r2SCAN+rVV10 run on BaAu4Bi4 (P42/nmc) finished: average atomic basin volume of barium from Bader analysis = 31.6 Å^3, average atomic basin volume of gold from Bader analysis = 26.7 Å^3, average atomic basin volume of bismuth from Bader analysis = 28.0 Å^3